Calculated properties

Q: What does SevenNet-0 (machine-learned potential) give for Nb6Cr7 (R-3m)?
A: The unit cell volume (hexagonal axes) is 582.0 Å³ and the number of atoms in the cell is 39.

Task: estimate the SCAN+rVV10 result for ordered Mg$_{0.75}$Zn$_{0.25}$O (#221).
Answer: unit cell volume (8 atoms) 74.13 Å³